DFT results

Crystal & Symmetry & Functional & Result \\
\hline
Sr4BiAsI2 & No. 10 & r²SCAN shifted to the HSE06 gap + spin-orbit coupling & real part of the refractive index for E ∥ b at 589 nm 2.73; n(589 nm, E ⊥ ab) 2.76; refractive index n along [100] at λ = 589 nm 2.92 \\
PtSi$_{64}$ & R$\bar{3}$m, #166 & r²SCAN shifted to the HSE06 gap & ordinary-ray index of refraction at a wavelength of 589 nm 3.99; refractive index n$_{c}$ at 589 nm 3.88 \\
CsNpF$_{5}$ & C2/c, #15 & r²SCAN shifted to the HSE06 gap & refractive index n$_{c}$ at 589 nm 1.37; real part of the refractive index for E ∥ b at 589 nm 1.41; n(589 nm) for E ⊥ bc 1.41 \\
CdFe2I6Cl2 & P-3 & r²SCAN+U+rVV10 shifted to the HSE06 gap & ordinary-ray index of refraction at a wavelength of 589 nm 2.63; refractive index n$_{c}$ at 589 nm 2.33 \\